AM05 predicts that substitutional lithium on the copper site ($\mathrm{Li_{Cu}}$) in hexagonal copper germanide (Cu$_{3}$Ge) (No. 194) (sublattice concentration 1/18) (remark: doubtful: it includes the strain energy of another functional's geometry) has a substitution energy of -0.44 eV. DFT (r2SCAN) gives rhombohedral intermetallic Mg$_{2}$Au$_{4}$ZnAl (No. 166) a Fermi-level density of states g(E$_{F}$) in the presence of SOC of 0.26 per eV per atom. DFT (r2SCAN) predicts that monoclinic intermetallic Pd$_{5}$Pt (No. 12) has a Curie point temperature of 379 K, a mean-field estimate of the ordering temperature of 468 K, an asymptotic Curie temperature of 468 K and an energy width of the spin-wave spectrum of 873 meV. rev-vdW-DF2 predicts that monoclinic titanium tin platinum selenide (TiSnPtSe$_{6}$) (No. 8) (in the TiSnPtS$_{6}$ lattice) (remark: doubtful: the gap is so narrow that the bands may be crossed or inverted) has a calculated VBM–CBM gap of 0.07 eV. DFT (r2SCAN) gives SrAu11Zn (C2/m) a V$_{zz}$(Zn) of -6.45 ×10²¹ V/m², a quadrupole asymmetry parameter for zinc of 0.52, a magnitude of e²qQ/h at the Zn site of 19.0 MHz and a frequency of the uppermost Zn NQR line of 5.45 MHz. DFT (r2SCAN) gives rhombohedral AlGeAs (No. 160) a bulk modulus B$_{0}$ of 73 GPa. DFT (r2SCAN) gives tetragonal intermetallic Ag$_{12}$Au$_{3}$In (No. 123) an In 5p PDOS per atom integrated over occupied states of 2.6 and an indium 5p band centre (filled states only, Fermi level at zero) of -3.43 eV. DFT (PBEsol) predicts that rhombohedral Zn$_{3}$Be$_{2}$SSe$_{4}$ (No. 160) has a wavenumber of the lowest-lying optical phonon at the Brillouin zone centre (negative if imaginary) of 42.43 1/cm, a ⟨ε$_{∞}$⟩ of 6.574, a long-wavelength refractive index n$_{∞}$ averaged over polarisation directions of 2.564 and an optical anisotropy Δn (n$_{e}$ − n$_{o}$) of 0.016. r2SCAN+rVV10 predicts that cubic cesium calcium plutonium chloride (Cs$_{4}$Ca$_{3}$PuCl$_{12}$) (No. 229) has a VB1–VB2 splitting in the spin channel of the VBM of 0.00 eV. DFT (r2SCAN) gives tetragonal Al$_{2}$MgSiN$_{4}$ (No. 121) an ab-plane effective electron mass of 0.38 mₑ and an electron effective mass along the c axis of 0.45 mₑ. r2SCAN+rVV10 and r2SCAN gives W3Se2S4 (P3m1) a mean polar LO phonon energy of 33 meV. DFT (r2SCAN) predicts that SrCu4P2 (R-3m) has a modulus of elasticity in shear of 30.6 GPa, a modulus of elasticity of 83.0 GPa, a Poisson's ratio ν of 0.36, a mass per unit volume of 6.13 g/cm3, a bulk modulus of 96.3 GPa and an A^U of 8.3. DFT (PBEsol) gives monoclinic potassium gold copper sulfide (K$_{2}$AuCuS$_{2}$) (No. 12) a heat of formation of -0.72 eV/atom. DFT (r2SCAN) predicts that hexagonal intermetallic Ti$_{6}$PtBi$_{2}$ (No. 189) has an average Bader volume of Ti of 13.2 Å3, an average Bader volume of Pt of 28.6 Å3 and an average Bader volume of Bi of 31.8 Å3. r2SCAN+U predicts that Li4PbMnO6 (C2) has a V/N of 9.7 Å3/atom. hybrid DFT (HSE06) predicts that Li substituting for Au in ZrAuGe2 (P4/mmm) (1 in 8) has an electronic density of states near the Fermi level (within about 0.4 eV) of 0.332 states/eV per atom. r2SCAN+rVV10 gives tetragonal lanthanum yttrium phosphide (La$_{4}$YP$_{5}$) (No. 87) a distance between the nearest yttrium and phosphorus atoms of 2.91 Å and a distance between the nearest lanthanum and phosphorus atoms of 2.97 Å. r2SCAN with the coupling to phonons gives tetragonal titanium molybdenum nitride (Ti$_{4}$MoN$_{2}$) (No. 139) (spin-orbit: if heavy) a Sommerfeld constant from r2SCAN with any spin-orbit coupling correction included of 20.28 mJ/(mol K²). r2SCAN+rVV10 shifted to the HSE06 gap predicts that monoclinic thallium barium lanthanum selenide (TlBa$_{2}$LaSe$_{4}$) (No. 10) has a calculated onset–gap separation (E$_{onset}$ − E$_{gap}$) of 1.37 eV, an absorption threshold for vertical transitions at α = 10 μm⁻¹ of 3.10 eV, an α$_{dir}$(589 nm) of 0.43 per μm and an ideal solar conversion efficiency of a 0.5 micron thick PV cell without phonon-assisted absorption of 6.6 %. DFT (r2SCAN) predicts that tetragonal intermetallic MoPt$_{2}$Cu (No. 123) has a V/N of 14.3 Å3/atom. DFT (r2SCAN) gives monoclinic Ag$_{3}$Sb$_{3}$O$_{14}$P$_{2}$ (No. 14) a heat of formation of -1.55 eV/atom. PBE0 gives orthorhombic ScZn$_{2}$NO$_{2}$ (No. 36) (in the Zn$_{2}$GaNO$_{2}$ lattice) a calculated VBM–CBM gap of 4.51 eV. r2SCAN+rVV10+SOC gives TeSe3O8 (Ama2) (-3% uniaxial strain along [010], other dimensions held) an E$_{strained}$ − E$_{unstrained}$ of 1.828 meV/atom and a longitudinal stress in uniaxial tension (+) or compression (−) of -1.395 GPa. DFT (r2SCAN) predicts that the (102) tetragonal Mn$_{4}$Co$_{2}$MgLiS$_{8}$ surface (No. 111) has a surface formation energy of 0.65 J/m².